Simulation summary

Cd3SeTe2 (space group Imm2); PBEsol; volume of the conventional unit cell (Z = 2): 381.6 Å³; volume per atom: 31.80 Å³
AsKZn (space group P63/mmc); HSE06; volume of the conventional unit cell (Z = 2): 160.6 Å³; volume per atom: 26.77 Å³
face-centered cubic platinum; SevenNet-l3i5 (machine-learned potential); volume of the conventional unit cell (4 atoms): 62.90 Å³
germanium(IV) selenide (space group Fdd2); PBEsol; volume of the conventional unit cell (Z = 24): 2077 Å³
Br2CaCl2Li2 (space group Cmmm); PET-MAD-S 1.6 (machine-learned potential); volume of the conventional unit cell: 335.0 Å³; number of formula units Z: 2
MgTe6Zn5 (space group Pmm2); PET-OMAD-S+D3(BJ) (machine-learned potential); volume of the conventional unit cell: 333.2 Å³; number of atoms in the cell: 12
Ba3O6PbSr2 (space group C2); HSE06; volume of the conventional unit cell (Z = 2): 465.4 Å³; volume per atom: 19.39 Å³
TiV (space group R-3m); PBE; volume of the conventional unit cell (hexagonal axes, Z = 3): 92.88 Å³